{"formula": "La2CoPtO6", "sg": "R-3", "xc": "r²SCAN+U", "elastic stiffness constant C11 [GPa]": 260, "elastic stiffness constant C12 [GPa]": 158, "elastic stiffness constant C13 [GPa]": 120, "elastic stiffness constant C33 [GPa]": 234, "elastic stiffness constant C44 [GPa]": 62.7, "elastic stiffness constant C14 [GPa]": -3.4}